1. LaHfNO2 (Pmma): PBE unit cell volume 142.6 Å³, number of atoms in the cell 10
2. Bi2Sb2STe5 (P2/m): rev-vdW-DF2 unit cell volume (10 atoms) 325.2 Å³, volume per atom 32.52 Å³
3. CdTi4P4S (I4/mmm): PBEsol unit-cell volume 369.7 Å³, number of atoms in the cell 20
4. Cs2BeO2 (P21/c): r2SCAN unit cell volume 445.2 Å³, number of formula units Z 4, volume per atom 22.26 Å³
5. Ti4Ni4In2SbAs (I-4): PET-OMat-S+D3(BJ) (machine-learned potential) volume of the unit cell (24 atoms) 390.3 Å³, volume per atom 16.26 Å³
6. BaMg3O4 (Pm-3m): PBEsol unit cell volume (Z = 1) 107.4 Å³, volume per atom 13.43 Å³
7. SiO(SeO3) (P21/c): r2SCAN+rVV10 unit cell volume 337.0 Å³, number of atoms in the cell 24, volume per atom 14.04 Å³
8. thallium cadmium triiodide (Pnma): r2SCAN+rVV10 cell volume (20 atoms) 722.8 Å³
9. Ru (Fm-3m): SCAN unit cell volume (4 atoms) 53.92 Å³
10. strontium disilicide (R-3m): LDA cell volume (hexagonal axes) 414.4 Å³, number of formula units Z 6
11. HfAu3 (Pmmn): LDA unit cell volume (8 atoms) 137.0 Å³
12. Pt9Al2Sn (P-3m1): HSE06 volume of the unit cell (Z = 1) 181.5 Å³
13. PdInSn2 (P4/mmm): r2SCAN+rVV10 conventional cell volume (Z = 1) 87.92 Å³
14. Ta2Fe3Si (P63/mmc): r2SCAN unit cell volume 158.0 Å³, number of atoms in the cell 12
15. CuMg2IrO6 (P21/c): r2SCAN+U unit cell volume (Z = 2) 207.4 Å³
16. Sc4Ni3Si (Pmm2): r2SCAN volume of the conventional unit cell (Z = 1) 135.1 Å³
17. Sc2GeSiO7 (Cm): rigid-ion Morse (force field) unit cell volume (22 atoms) 266.9 Å³
18. VCo2Cu (Fm-3m): r2SCAN unit cell volume 182.4 Å³, number of formula units Z 4
19. Heusler Rh2CuSn: LDA conventional cell volume (16 atoms) 225.4 Å³
20. Cd2Zn4SSe5 (Cm): Stillinger-Weber (force field) cell volume V (24 atoms) 572.8 Å³
21. In3NAs2 (Imm2): PET-MAD-S 1.6 (machine-learned potential) conventional cell volume (12 atoms) 280.0 Å³
22. Rb2InBr5 (P4/mmm): PBEsol+D3(BJ) unit cell volume 284.6 Å³, number of formula units Z 1, volume per atom 35.57 Å³
23. Tl2At3 (I41/amd): PET-MAD-S 1.6 (machine-learned potential) unit cell volume 863.0 Å³, number of atoms in the cell 20
24. Pb4STe3 (P4/mmm): GFN1-xTB (tight binding) cell volume V 228.1 Å³, number of atoms in the cell 8